With r2SCAN meta-GGA, we obtain for Ru₂ZrSi in Fm3̄m a mean Ru on-site force constant of 223 N/m, a mean Zr on-site force constant of 281 N/m and a mean Si on-site force constant of 116 N/m.